According to r2SCAN+U, Cu3HoPb2Sr2O8 [P4/mmm, No. 123] has a strontium electric field gradient (Vzz) of -1.04 ×10²¹ V/m², a Sr-site field-gradient asymmetry parameter of 0.00, a magnitude of e²qQ/h at the Sr site of 7.65 MHz, a Sr NQR frequency ν_NQR (highest line) of 1.27 MHz, a lead electric field gradient (Vzz) of -62.4 ×10²¹ V/m² and a Pb-site field-gradient asymmetry parameter of 0.00.
According to DFT-r2SCAN, AuRh2Sc6 [Immm, No. 71] has a hyperbolic spectral bandwidth Δ(ħω) of 0.00 eV and an average interband ε₂ between 800 and 2500 nm of 41.
At the DFT-r2SCAN level, La2Pd5Cu2Ag [P4/mbm] shows a reflectivity (450 nm) of 49 %, a reflectivity (550 nm) of 56 %, a reflectivity (633 nm) of 56 % and a reflectivity (650 nm) of 55 %.
At the r2SCAN+rVV10 level, a-IGZO (In:Ga:Zn = 38:33:29) (remark: a learned potential made the glass) shows a mean Born charge of Ga of 2.94 e, a mean Born charge of In of 3.23 e, a mean Born charge of O of -2.08 e and a mean Born charge of Zn of 2.16 e.
According to DFT-r2SCAN, OsSrCs2O6 [Fm-3m, No. 225] has a static dielectric constant ε0 of 13.8.
At the r2SCAN+rVV10 with HSE06 band edges level, the As(01-12)/single-layer ZrNCl contact (remark: this method failed a lab check: a barrier's change between two contacts, against spectra) shows a ΦBn of 0.222 eV and a ΦBp of 2.659 eV.
At the r2SCAN+rVV10 level, C10H12N8O4 [C2/c, No. 15] shows a VB1–VB2 splitting of 0.00 eV.
According to r2SCAN+rVV10, C10H16O [P21, No. 4] has a distance between the nearest carbon and hydrogen atoms of 1.09 Å, a distance between the nearest carbon and oxygen atoms of 1.21 Å and a nearest-neighbour spacing d(C–C) of 1.51 Å.
At the r2SCAN+rVV10 level, C12H16O4 [P-1, No. 2] shows a C 2p orbital occupancy per atom of 2.8, a normalized first moment of the occupied C 2p projected density of states about the VBM of -4.28 eV, a H 1s orbital occupancy per atom of 0.7, a normalized first moment of the occupied H 1s projected density of states about the VBM of -4.57 eV, an O 2p orbital occupancy per atom of 4.5 and a normalized first moment of the occupied O 2p projected density of states about the VBM of -3.13 eV.
According to DFT-HSE06, Ga4NP2As [I-42m, No. 121] (sheared by +1.8% between the [110] and [001] axes) has a lowest zone-center optical phonon frequency (negative if imaginary) of 107.3 cm-1.
According to DFT (LDA), ordered Mg0.25Zn0.75Te [P-4m2, No. 115] has a direction-averaged hole mass mh (harmonic mean) of 0.233 mₑ.
According to r2SCAN+rVV10, BiZr3Te [P21/m, No. 11] has a shear modulus of 42.9 GPa, a Young's modulus of 109 GPa, a Poisson ratio of 0.27, a volumetric mass density of 8.25 g/cm^3, a modulus of hydrostatic compression of 73.0 GPa and a universal anisotropy index A^U of 0.98.